* tetragonal Ti-W-Ru-Co compound Ti₃WRu₃Co (P4mm): BLYP (remark: doubtful: the run may have ended in a false, metastable or unconverged electronic or spin state) net magnetic moment 0.00 μB/formula unit
* cubic titanium palladium germanide Ti₆PdGe (Pm3̄): r²SCAN (remark: the magnetic order is undecided) net magnetic moment 0.52 μB/formula unit
* monoclinic Cs₁₂S₅F₂ (C2/m): GGA-PBE net magnetic moment 0.00 μB/formula unit
* hexagonal barium lanthanum fluoride BaLaF₅ (P6₃/mmc): r²SCAN+U net magnetic moment 0.00 μB/formula unit
* tetragonal molybdenum nitride Mo₂N (I4₁/amd): LAK net magnetic moment 0.00 μB/formula unit
* monoclinic iron ruthenium fluoride FeRuF₈ (C2/m): r²SCAN net magnetic moment 0.00 μB/formula unit
* trigonal Na₂Ta₆B₃S₆ (P3̄1m): r²SCAN net magnetic moment 0.00 μB/formula unit
* orthorhombic V-Pt-Ga compound VPtGa (Cmmm): r²SCAN net magnetic moment 0.08 μB/formula unit
* Co3(BO3)2 (R3c): r²SCAN+U net magnetic moment 0.00 μB/formula unit
* Cu2AlBS4 (Pmn21): GGA-PBE net magnetic moment 0.00 μB/formula unit
* tetragonal Li₂BaSiSe₄ (I4̄2m): r²SCAN net magnetic moment 0.00 μB/formula unit
* trigonal bismuth tin telluride Bi₂Sn₂Te₅ (P3̄m1): HSEsol net magnetic moment 0.00 μB/formula unit
* γ-Ge3N4 (Fd-3m): r²SCAN+rVV10 net magnetic moment 0.00 μB/formula unit
* tetragonal Sr₄Ti₂GeO₁₀ (I4/mmm): HSE net magnetic moment 0.00 μB/formula unit
* orthorhombic Ti-Mo-Ni-Co compound TiMoNiCo₅ (Pmm2): r²SCAN (remark: doubtful; another spin order may be lower) net magnetic moment 5.12 μB/formula unit
* monoclinic Ag-Al compound Ag₅Al₃ (C2/m): r²SCAN net magnetic moment 0.00 μB/formula unit
* hexagonal Nb-Co-Ga compound Nb₂CoGa₃ (P6₃/mmc): r²SCAN net magnetic moment 0.00 μB/formula unit
* RbFeO2 (P41212): r²SCAN+U net magnetic moment 0.00 μB/formula unit
* tetragonal Hf-Co-Ga compound HfCo₂Ga (P4₂/mmc): GGA-PBEsol (remark: another spin order may be lower) net magnetic moment 0.73 μB/formula unit
* hexagonal WO₃ (P6/mmm): GGA-PBE net magnetic moment 0.00 μB/formula unit
* Lu2Ge2O7 (P41212): B3LYP net magnetic moment 0.00 μB/formula unit
* cubic barium magnesium silicide Ba₆Mg₂₃Si (Fm3̄m): r²SCAN net magnetic moment 0.00 μB/formula unit
* trigonal K₆CrMoO₇F₄ (P3m1): r²SCAN net magnetic moment 0.00 μB/formula unit
* hexagonal lutetium tantalum tin carbide Lu₂TaSnC₂ (P6₃/mmc): r²SCAN net magnetic moment 0.00 μB/formula unit
* cubic strontium molybdenum fluoride SrMoF₆ (Fm3̄m): LDA (remark: other calculations of this phase find no net moment) net magnetic moment 2.0 μB/formula unit
* tetragonal calcium silver arsenide CaAg₂As₂ (I4/mmm): r²SCAN net magnetic moment 0.00 μB/formula unit
* orthorhombic lithium beryllium oxide Li₂BeO₂ (Pmma): r²SCAN net magnetic moment 0.00 μB/formula unit
* orthorhombic sodium magnesium telluride Na₂MgTe₂ (Ibam): r²SCAN+rVV10 net magnetic moment 0.00 μB/formula unit
* tetragonal La₆Sc₄GaAl₄BO₂₄ (I4̄c2): HSE net magnetic moment 0.00 μB/formula unit
* cubic Li-Ag-In compound LiAgIn₂ (F4̄3m): r²SCAN net magnetic moment 0.00 μB/formula unit
* triclinic Li₅Fe₃Si₂O₁₀ (P1̄): r²SCAN+U net magnetic moment 0.00 μB/formula unit
* monoclinic chromium chloride CrCl₂ (P2₁/c): r²SCAN+rVV10 net magnetic moment 0.00 μB/formula unit